1. CaGeP2O8 (C2/c, No. 15): DD-r2SCANH with spin-orbit coupling Eg^dir − Eg (DD-r2SCANH) 0.28 eV
2. Mg3Ge (Fm-3m, No. 225): r2SCAN, from the optical spectrum free-carrier plasma energy 7.26 eV
3. CuBeInS3 (P21): the RPA on the volume (on PBEsol's orbitals) RPA equilibrium volume 18.47 Å³/atom
4. InPtNiSb (P3m1, No. 156): phonons alone in PBEsol, at 300 K, with spin-orbit coupling resistivity due to phonon scattering at room temperature, calculated with spin-orbit interaction 8.73 μΩ-cm, electron MFP at room temperature, SOC included 12.2 nm